We ran r2SCAN on YNi<sub>3</sub>Si<sub>2</sub> (space group P6/mmm) and found that its unit cell volume is 82.44 Å³ and its number of formula units Z is 1.